First-principles data

When a Sr-for-Ag substitution in monoclinic Ag$_{3}$SbSe$_{2}$S$_{2}$ (C2) (2a (0, 0, 0)) is calculated with HSE06 (remark: further charges may be stable), the (+1/0) thermodynamic transition level above the valence band edge is 1.06 eV and the (+1/0) thermodynamic transition level below the conduction band edge is 0.02 eV.
When a Zn-for-Al substitution in corundum (Al$_{2}$O$_{3}$) is calculated with PBE0, the (+1/0) thermodynamic transition level above the valence band edge is 0.92 eV and the (0/−1) thermodynamic transition level above the valence band edge is 1.38 eV.
We ran HSE06 on S vacancy in Hf2TeS6 (C2/m) (site 4i at 0.49 0 0.74) and found that its (+2/0) thermodynamic transition level above the valence band edge is 0.76 eV, its (+2/0) thermodynamic transition level below the conduction band edge is 1.00 eV, its (0/−1) thermodynamic transition level above the valence band edge is 1.53 eV, its (0/−1) thermodynamic transition level below the conduction band edge is 0.23 eV, its (−1/−2) thermodynamic transition level above the valence band edge is 1.56 eV and its (−1/−2) thermodynamic transition level below the conduction band edge is 0.19 eV.
We ran r2SCAN on a pair made of a F-for-O substitution and a Mg-for-Ga substitution in beta-Ga$_{2}$O$_{3}$ (C2/m) and found that its (+1/0) thermodynamic transition level above the valence band edge is -0.08 eV.
When C in an interstitial position in HfO$_{2}$ glass (averaged over sites) is calculated with HSE06 (remark: this method failed its lab check; a learned potential made the glass; often metastable), the (+1/0) thermodynamic transition level above the valence band edge is 3.72 eV, the (+1/0) thermodynamic transition level below the conduction band edge is 1.89 eV, the (0/−1) thermodynamic transition level above the valence band edge is 3.72 eV, the (0/−1) thermodynamic transition level below the conduction band edge is 1.89 eV, the (+1/−1) thermodynamic transition level above the valence band edge is 3.72 eV and the (+1/−1) thermodynamic transition level below the conduction band edge is 1.89 eV.
When a Cl interstitial in triclinic TaI$_{2}$Cl$_{3}$ (P$\bar{1}$) is calculated with DD-RSH-CAM, the (+1/0) thermodynamic transition level above the valence band edge is 2.10 eV, the (+1/0) thermodynamic transition level below the conduction band edge is 1.24 eV, the (0/−1) thermodynamic transition level above the valence band edge is 2.17 eV and the (0/−1) thermodynamic transition level below the conduction band edge is 1.16 eV.
When a Bi-for-Ta substitution in Ta$_{2}$O$_{5}$ glass (averaged over sites) is calculated with HSE06 (remark: this method failed its lab check; a learned potential made the glass), the (0/−1) thermodynamic transition level above the valence band edge is 2.25 eV, the (0/−1) thermodynamic transition level below the conduction band edge is 2.64 eV, the (−1/−2) thermodynamic transition level above the valence band edge is 1.36 eV, the (−1/−2) thermodynamic transition level below the conduction band edge is 3.52 eV, the (0/−2) thermodynamic transition level above the valence band edge is 1.80 eV and the (0/−2) thermodynamic transition level below the conduction band edge is 3.08 eV.
We ran r2SCAN on the Si–vacancy pair in cubic C (Fd$\bar{3}$m) and found that its (+1/0) thermodynamic transition level above the valence band edge is -0.03 eV, its (0/−1) thermodynamic transition level above the valence band edge is 1.06 eV and its (−1/−2) thermodynamic transition level above the valence band edge is 1.90 eV.